WMoO6 (C2, no. 5) | r²SCAN+U | unit-cell volume: 218.2 Å³ | number of formula units Z: 2 | volume per atom: 13.64 Å³
C2H5Cd2N5O8S2 (P-1, no. 2) | r²SCAN+rVV10 | unit-cell volume (Z = 2): 496.8 Å³ | volume per atom: 10.35 Å³
H5As3O10 (P-1, no. 2) | r²SCAN+rVV10 | unit-cell volume (18 atoms): 178.6 Å³
GaTaO4 (Pnc2, no. 30) | r²SCAN | unit-cell volume: 127.6 Å³ | number of atoms in the cell: 12
ZnGeS2 (R-3m, no. 166) | WC | unit-cell volume (hexagonal axes, 12 atoms): 212.9 Å³
SbAlSe3 (R3m) | r²SCAN+rVV10 | unit-cell volume (hexagonal axes, Z = 3): 361.6 Å³ | volume per atom: 24.11 Å³
NbOsP (F-43m, no. 216) | LDA | unit-cell volume (Z = 4): 196.0 Å³ | volume per atom: 16.33 Å³
ZrN (P6_3/mmc, no. 194) | PBE | unit-cell volume: 48.49 Å³ | number of atoms in the cell: 4
BaPb4Cl10 (R-3m, no. 166) | r²SCAN+rVV10 | unit-cell volume (hexagonal axes, 45 atoms): 1300 Å³
TaNb5Ru2 (I4/mmm, no. 139) | PET-OMat-S (machine-learned potential) | unit-cell volume (16 atoms): 274.9 Å³ | volume per atom: 17.18 Å³
Ba2SiO4 (Fddd) | PET-MAD-S 1.6 (machine-learned potential) | unit-cell volume (Z = 8): 980.5 Å³ | volume per atom: 17.51 Å³
TiCrNiAl (F-43m, no. 216) | PBEsol | unit-cell volume (16 atoms): 204.3 Å³